{"compound": "Ba2BiSbO6", "space_group": "C2/m", "system": "N on O's site, site 8j at 0.03 0.27 0.3", "method": "DD-RSH-CAM", "transition level above valence band (+1/0) [eV]": 0.55, "transition level below conduction band (+1/0) [eV]": 2.93, "transition level above valence band (0/-1) [eV]": 1.13, "transition level below conduction band (0/-1) [eV]": 2.35}
{"compound": "Hf3InB", "space_group": "Pm-3m", "method": "optPBE-vdW", "calculated band gap [eV]": 0.00}
{"compound": "film of hexagonal NbN(101̄0) on cubic TiRu(110)", "method": "r²SCAN+rVV10", "work of separation [J/m²]": 3.99, "shortest distance across [Å]": 1.92, "contact potential [eV]": 0.79}
{"compound": "monoclinic C₁₆H₆O₈Pb₂", "space_group": "No. 12", "system": "point defect V_{C}, 4i, frac. coords. 0.2 0 0.66, atomic μ fixed by the host's decomposition phases", "method": "r²SCAN+rVV10 with HSE06 band edges", "remark": "further charges may be stable", "formation energy with Fermi level in mid gap [eV]": 1.81}
{"compound": "orthorhombic La₂SnS₅", "space_group": "No. 55", "method": "r2SCAN", "vibrational free energy (50 K) [meV/atom]": 33, "vibrational free energy (100 K) [meV/atom]": 30, "vibrational free energy (200 K) [meV/atom]": 12, "vibrational free energy (298 K) [meV/atom]": -17, "vibrational free energy (600 K) [meV/atom]": -146, "vibrational free energy (1000 K) [meV/atom]": -377}
{"compound": "monoclinic Ca₂LaYS₄", "space_group": "No. 10", "method": "r2SCAN", "width of hyperbolic range [eV]": 0.00, "mean interband ε2 from 800 to 2500 nm": 3.2}
{"compound": "RbK3Ag2As2", "space_group": "Pm", "method": "r²SCAN+rVV10 shifted to the HSE06 gap", "refractive index at 589 nm (at 38° from a)": 2.67, "refractive index at 589 nm (at 52° from c)": 3.33, "refractive index at 589 nm (along b)": 3.64}
{"compound": "NaTaWO6", "space_group": "Cc", "method": "HSE06", "volume [Å³ per atom]": 14.0}
{"compound": "rhombohedral Li₃Cu₂Ge₂", "space_group": "No. 166", "method": "r2SCAN", "unscreened plasma energy of free electrons [eV]": 5.92, "least unscreened plasma energy over polarisations [eV]": 5.32, "lowest plasmon [eV]": 15.42, "plasmonic quality −ε1/ε2 at 633 nm": 0.96, "sunlight absorbed by an opaque piece [%]": 35, "daylight through a 10 nm film [%]": 52}
{"compound": "Ti3NiAl3Si2", "space_group": "P-62m", "method": "r2SCAN", "interband ε2 (0.5 eV)": 48, "interband ε2 (0.75 eV)": 34, "interband ε2 (1 eV)": 37, "interband ε2 (1.25 eV)": 34, "interband ε2 (1.5 eV)": 27, "interband ε2 (2 eV)": 19}
{"compound": "monoclinic Ba₂LaPuO₆", "space_group": "No. 14", "method": "r²SCAN+U", "volume [Å³ per atom]": 17.4}
{"compound": "hexagonal Ba₂CuAgSb₂", "space_group": "No. 187", "system": "[112̄0] axis strained uniaxially by +1%", "method": "N12", "volume [Å³ per atom]": 29.6}
{"compound": "hexagonal BaAgAs", "space_group": "No. 194", "method": "HSE06 + spin-orbit coupling", "undoped conductivity over relaxation time (300 K) [×10¹⁸ per Ω m s]": 2.2e-06, "undoped conductivity over relaxation time (600 K) [×10¹⁸ per Ω m s]": 0.0058, "undoped conductivity over relaxation time (900 K) [×10¹⁸ per Ω m s]": 0.12}
{"compound": "tetragonal Sr₆Sb₃O₂", "space_group": "No. 139", "method": "r²SCAN+rVV10", "field gradient Vzz (O) [×10²¹ V/m²]": -0.30, "field gradient's asymmetry (O)": 0.00, "quadrupole coupling size (O) [MHz]": 0.189, "highest NQR line (O) [MHz]": 0.057}
{"compound": "hexagonal MoFeP", "space_group": "No. 189", "method": "r2SCAN", "resistivity times mean free path along worst axis [×10⁻¹⁶ Ω m²]": 27.4}
{"compound": "rhombohedral MgTi₃Ni₄", "space_group": "No. 166", "method": "r2SCAN", "elastic constant (C11) [GPa]": 235, "elastic constant (C12) [GPa]": 120, "elastic constant (C13) [GPa]": 98.7, "elastic constant (C33) [GPa]": 198, "elastic constant (C44) [GPa]": 58.3}
{"compound": "Te-I", "method": "r²SCAN+rVV10", "rms displacement along one axis at 298 K (Te) [Å]": 0.123}
{"compound": "LiLuNiSi", "space_group": "F-43m", "method": "MACE-MPA-0 (machine-learned potential)", "formation energy [eV per atom]": -0.56}
{"compound": "double perovskite Ba₂MgMoO₆", "system": "point defect V_{Mg}, under the most favorable growth conditions for the defect", "method": "r²SCAN with HSE06 band edges", "formation energy with Fermi level at valence band top (charge +1) [eV]": 2.13, "formation energy with Fermi level at valence band top (charge -2) [eV]": 5.23}
{"compound": "tetragonal Ba₂Pt₃CuGe₄", "space_group": "No. 115", "method": "r2SCAN", "quadrupole coupling size (Cu) [MHz]": 7.88, "highest NQR line (Cu) [MHz]": 3.94}
{"compound": "film of cubic HfN(100) on tetragonal K₂UO₄(001)", "method": "r²SCAN+rVV10 with HSE06 band edges", "remark": "this method failed a lab check: a barrier's change between two metals on one substrate", "electron barrier [eV]": 0.641, "hole barrier [eV]": 2.64}
{"compound": "alpha-Bi₂O₂(SeO₃)", "method": "HSE06", "electronic permittivity": 4.54, "refractive index": 2.13, "birefringence": 0.115, "reflectance below the gap": 0.130, "electronic polarisability [Å³ per formula unit]": 16.3}
{"compound": "monoclinic V₂MoTe₅Se", "space_group": "No. 8", "method": "r²SCAN+rVV10", "energy above hull [meV/atom]": 134, "cohesive energy [eV/atom]": 3.86, "density [g/cm³]": 6.73, "formation energy with spin-orbit coupling [eV/atom]": -0.403}
{"compound": "orthorhombic RaGd₂CoO₅", "space_group": "No. 71", "method": "r²SCAN+U", "electron density of states mass [m_e]": 0.84, "effective density of conduction states at 300 K [per cm³]": 1.9e+19, "distance to the next conduction band of its spin [eV]": 0.35, "hole mass [m_e]": 5.7, "hole density of states mass [m_e]": 8.7, "effective density of valence states at 300 K [per cm³]": 6.4e+20}